Computed values

At the MACE-MPA-0+D3(BJ) (machine-learned potential) level, Cd4SeTe3 [Pm, #6] shows a unit cell volume of 267.7 Å³ and a number of atoms in the cell of 8.

At the MEAM (force field) level, CoFeMnNi [I-4m2, #119] shows a unit cell volume of 92.07 Å³ and a number of atoms in the cell of 8.

At the MACE-MPA-0 (machine-learned potential) level, N5TiZr4 [I4/m, #87] shows a unit cell volume of 235.7 Å³, a number of formula units Z of 2 and a volume per atom of 11.78 Å³.

At the r2SCAN level, N4Sc5Zr [P-3m1, #164] shows a unit cell volume (10 atoms) of 142.8 Å³.

According to r2SCAN, Al4CaMg8 [I4/mmm, #139] has a unit cell volume of 559.0 Å³, a number of atoms in the cell of 26 and a volume per atom of 21.50 Å³.

At the r²SCAN+D3 level, CuHg3 [P63/mcm, #193] shows a unit cell volume (Z = 2) of 171.8 Å³ and a volume per atom of 21.48 Å³.

At the r2SCAN level, strontium pentafluoroaluminate [P21/c, #14] shows a unit cell volume (56 atoms) of 707.8 Å³.

At the r²SCAN+rVV10 level, LiAl6Sb6Br [Pmn21] shows a unit cell volume of 804.4 Å³, a number of formula units Z of 2 and a volume per atom of 28.73 Å³.

At the r2SCAN level, CuFeLa3 [C2/m, #12] shows a unit cell volume of 558.4 Å³ and a number of formula units Z of 4.

According to r²SCAN+rVV10, C14H18Cu2N2O14 [P-1] has a unit cell volume of 456.0 Å³ and a number of atoms in the cell of 50.

At the PET-OMat-S (machine-learned potential) level, Au3In8Pd2 [Cmmm, #65] shows a unit cell volume of 589.7 Å³ and a number of formula units Z of 2.

According to r²SCAN+U, ZnCo(SeO3)2 [P21/c] has a unit cell volume of 228.4 Å³ and a number of atoms in the cell of 20.

At the AM05 level, AgFeGeMn [F-43m, #216] shows a unit cell volume of 216.8 Å³ and a number of atoms in the cell of 16.

According to PBE, gallium monophosphide has a unit cell volume of 166.7 Å³ and a number of atoms in the cell of 8.

According to HSE06, C6Ca11Si6 [P21/c, #14] has a unit cell volume (46 atoms) of 997.7 Å³.

According to HSE06, BaO9Si4 [C2, #5] has a unit cell volume of 317.7 Å³ and a number of atoms in the cell of 28.